Within PET-MAD-S 1.6+D3(BJ) (machine-learned potential), rock-salt CaS in Fm-3m is found to have a conventional cell volume (8 atoms) of 182.4 Å³ and a volume per atom of 22.79 Å³.